{"formula": "PuS2Br2", "sg": "C2/m", "xc": "r2SCAN+rVV10", "largest sphere-integrated spin magnetic moment [μ_B]": 4.15}
{"formula": "TcPbF₆", "sg": "C2/m", "xc": "r²SCAN", "largest sphere-integrated spin magnetic moment [μ_B]": 1.74}
{"formula": "CuK₆Si₂O₈", "sg": "P1̄", "xc": "r2SCAN+U", "largest sphere-integrated spin magnetic moment [μ_B]": 0.62}
{"formula": "PdHg₂F₆", "sg": "P4₂/mnm", "xc": "r²SCAN", "largest sphere-integrated spin magnetic moment [μ_B]": 1.40, "stabilization energy of the best altermagnetic state over the best competing magnetic state [meV per magnetic atom]": -7.6}
{"formula": "Al₂NiGeO₆", "sg": "R3", "xc": "r2SCAN+U", "largest sphere-integrated spin magnetic moment [μ_B]": 1.68}
{"formula": "Ga₂Gd", "sg": "P6/mmm", "xc": "r²SCAN", "largest sphere-integrated spin magnetic moment [μ_B]": 7.17}
{"formula": "TiCuF₆", "sg": "C2/c", "xc": "r2SCAN+U", "largest sphere-integrated spin magnetic moment [μ_B]": 0.83}
{"formula": "VFeTe₃", "sg": "P2₁/m", "xc": "r2SCAN+rVV10", "largest sphere-integrated spin magnetic moment [μ_B]": 3.04}
{"formula": "Ir₃ScBa₄O₁₂", "sg": "R3̄m", "xc": "r²SCAN", "largest sphere-integrated spin magnetic moment [μ_B]": 0.45}
{"formula": "V₂NbAg₂S₆", "sg": "P1̄", "xc": "r²SCAN", "largest sphere-integrated spin magnetic moment [μ_B]": 1.71}
{"formula": "KCrSnO4", "sg": "Pm", "xc": "r2SCAN+U", "largest sphere-integrated spin magnetic moment [μ_B]": 2.48}
{"formula": "HfCuF₆", "sg": "C2/m", "xc": "r2SCAN+U", "largest sphere-integrated spin magnetic moment [μ_B]": 0.85}
{"formula": "Fe₃MnSc₂", "sg": "P6₃/mmc", "xc": "r²SCAN", "largest sphere-integrated spin magnetic moment [μ_B]": 3.16, "average spin splitting within 1 eV below the valence band maximum [eV]": 0.012, "average spin splitting in the lowest 1 eV of unoccupied states [eV]": 0.021, "largest transport spin polarization [%]": 0.0, "stabilization energy of the best altermagnetic state over the best competing magnetic state [meV per magnetic atom]": 7.8}
{"formula": "Mo2MnB2", "sg": "P4/mbm", "xc": "r²SCAN", "largest sphere-integrated spin magnetic moment [μ_B]": 2.75, "stabilization energy of the best altermagnetic state over the best competing magnetic state [meV per magnetic atom]": -32}
{"formula": "ReCrSrO₆", "sg": "P312", "xc": "r2SCAN+U", "largest sphere-integrated spin magnetic moment [μ_B]": 2.37}
{"formula": "PdCoSc₂", "sg": "Fm3̄m", "xc": "r²SCAN", "largest sphere-integrated spin magnetic moment [μ_B]": 1.53}
{"formula": "cubic perovskite NiAgF₃", "xc": "r2SCAN+U", "largest sphere-integrated spin magnetic moment [μ_B]": 1.72}
{"formula": "Sr₂CmMoO₆", "sg": "P2₁/c", "xc": "r2SCAN+U", "largest sphere-integrated spin magnetic moment [μ_B]": 6.28, "average spin splitting within 1 eV below the valence band maximum [eV]": 0.030, "average spin splitting in the lowest 1 eV of unoccupied states [eV]": 0.010, "stabilization energy of the best altermagnetic state over the best competing magnetic state [meV per magnetic atom]": 3.6}
{"formula": "AuCo₂Zr₆", "sg": "Immm", "xc": "r²SCAN", "largest sphere-integrated spin magnetic moment [μ_B]": 0.30}
{"formula": "AgRaF₄", "sg": "I4/mcm", "xc": "r²SCAN", "largest sphere-integrated spin magnetic moment [μ_B]": 0.57, "stabilization energy of the best altermagnetic state over the best competing magnetic state [meV per magnetic atom]": -2.0}
{"formula": "PuK₂Se₃", "sg": "C2/m", "xc": "r2SCAN+rVV10", "largest sphere-integrated spin magnetic moment [μ_B]": 4.23}
{"formula": "Zr2CoNi", "sg": "P-1", "xc": "r²SCAN", "largest sphere-integrated spin magnetic moment [μ_B]": 0.64}